[EAM (force field)] Co2Ag (P-3m1): cell volume V = 79.70 Å³, number of atoms in the cell = 6
[GGA-PBEsol] yttrium gallium nitride (Y₃GaN) (Pm3̄m): cell volume V = 103.3 Å³, number of atoms in the cell = 5, volume per atom = 20.66 Å³
[GGA-PBEsol] BeCd₃SeTe₃ (Cm): cell volume V = 468.2 Å³, number of formula units Z = 2
[PET-OMat-S (machine-learned potential)] intermetallic MnRhPtSn (F4̄3m): cell volume V (16 atoms) = 258.3 Å³